formula; symmetry; functional; remark; result
plumboselite (Pb3O5Se); -; HSE06; -; "electronic dielectric constant 4.79; refractive index 2.19; birefringence δ 0.068; below-gap reflectance 0.139; electronic polarisability 21.4 Å³ per formula unit"
MoFeO4Cl; P4/nmm; r2SCAN+U and HSE06; -; "electronic dielectric constant 3.89; phonon contribution to the static permittivity 6.25; refractive index 1.97; birefringence δ 0.061; below-gap reflectance 0.107; electronic polarisability 13.9 Å³ per formula unit"
Cs2LiCrC6N6; Fm-3m; r2SCAN and HSE06; has imaginary modes; "electronic dielectric constant 2.46; refractive index 1.57; birefringence δ 0.000; below-gap reflectance 0.049; electronic polarisability 24.4 Å³ per formula unit; max. polar LO freq. 2189 cm^-1"
InScO3; Pnma; HSE06; -; "electronic dielectric constant 4.19; refractive index 2.05; birefringence δ 0.044; below-gap reflectance 0.118; electronic polarisability 7.34 Å³ per formula unit"
TiK2S3; C2/c; r2SCAN and r2SCAN+rVV10; -; "electronic dielectric constant 4.83; phonon contribution to the static permittivity 6.68; refractive index 2.20; birefringence δ 0.661; below-gap reflectance 0.140; electronic polarisability 20.8 Å³ per formula unit"
Cu3TaTeSe2S; Cm; r2SCAN; -; "electronic dielectric constant 6.88; phonon contribution to the static permittivity 0.28; refractive index 2.62; birefringence δ 0.070; below-gap reflectance 0.201; electronic polarisability 29.3 Å³ per formula unit"
TaPbF7; P21/m; PBE0; -; "electronic dielectric constant 2.66; lowest zone-centre optical mode frequency 37 cm^-1; ω_max(Γ) with LO–TO splitting 664 cm^-1"
NbFeSr2O6; I4/m; r2SCAN+U and HSE06; -; "electronic dielectric constant 4.76; phonon contribution to the static permittivity 41.3; refractive index 2.18; birefringence δ 0.007; below-gap reflectance 0.138; electronic polarisability 16.6 Å³ per formula unit"